First-principles data

Within DFT (r2SCAN), Y6Ge2SbS3 in C2/m, no. 12 is found to have a number of electrons in occupied 4d states per Y atom of 2.0, a number of electrons in occupied 4s states per Ge atom of 1.3, a centroid of the occupied Ge 4s PDOS (EF = 0) of -8.17 eV, a number of electrons in occupied 4p states per Ge atom of 3.3, a centroid of the occupied Ge 4p PDOS (EF = 0) of -1.72 eV and a number of electrons in occupied 5s states per Sb atom of 1.5.
CrH2 in I4/mmm, no. 139 was studied in DFT (r2SCAN), where its optical dielectric constant (real part, 633 nm) equals 3.3 and its absorptive part ε2 of the complex permittivity for 633 nm light equals 16.
Within DFT (r2SCAN), Sc5NbZn4 in P4/mmm is found to have a ρλ along the worst axis of 21.2 ×10⁻¹⁶ Ω m².
Within r2SCAN+U and HSE06, Ni2FeSbO6 in R3, no. 146 is found to have a maximum longitudinal piezoelectric stress coefficient of 0.64 C/m2, an effective d33 along the optimum direction of 3.1 pC/N, a maximum shear piezoelectric response d_shear of 6.2 pC/N, an absolute value of the hydrostatic piezoelectric modulus dh of 0.8 pC/N, an effective g33 along the optimum direction of 27.4 mV m/N and a maximum piezoelectric coupling k² for the thickness mode of 1.1 %.
ordered MgTe0.5Se0.5 in I-42d, no. 122 was studied in r2SCAN+rVV10 with HSE06 band edges, where its p-type doping limit above the VBM equals 0.36 eV and its n-type Fermi-level limit below the conduction band edge equals -0.41 eV.
NaCl-type RaSe was studied in DFT (r2SCAN), where its mean atomic volume equals 40.1 Å3/atom.
The (010) surface of CuBeGaSe3 in Cm, no. 8 (outermost layer CuBeGaSe3, subsurface CuBeGaSe3, from the bulk band edges) was studied in hybrid DFT (HSE06), where its conduction band minimum below the vacuum level equals 3.58 eV.
Within r2SCAN+rVV10, amorphous Ga13Se87 (remark: a learned potential made the glass; this method failed its lab check; its conductivities tend to be low) is found to have a κAF(100 K) of 0.133 W/(m·K), a κAF(150 K) of 0.140 W/(m·K), a κAF(200 K) of 0.143 W/(m·K), a κAF(250 K) of 0.145 W/(m·K), a κAF(400 K) of 0.146 W/(m·K) and a κAF(500 K) of 0.147 W/(m·K).
Within DFT (r2SCAN), Ca2MgMoN4 in Pmn2_1, no. 31 is found to have an effective hole mass parallel to b of 1.6 m0, a hole eff. mass (c direction) of 2.2 m0 and an a-axis hole mass mh,a of 11 m0.
LaTaN2 in Pnma, no. 62 was studied in DFT (r2SCAN), where its plasma frequency ωp equals 3.08 eV, its RMS Fermi velocity equals 4.23 ×10⁵ m/s, its electrical resistivity times electron MFP equals 23.2 ×10⁻¹⁶ Ω m², its ωp,min equals 2.53 eV, its highest plasma frequency ωp in any direction equals 3.55 eV and its ρ × λ (best axis) equals 19.3 ×10⁻¹⁶ Ω m².
BeIn2GeN4 in Pmn21 was studied in hybrid DFT (HSE06), where its calculated band-gap energy equals 2.14 eV.
Within r2SCAN+rVV10, La2SiO5 (010) [P2_1/c] on NbFeSb (110) [F-43m] is found to have a work of separation of 1.37 J/m^2, a minimum distance across the interface d_min of 2.01 angstrom and an interface dipole (ID) of -1.19 eV.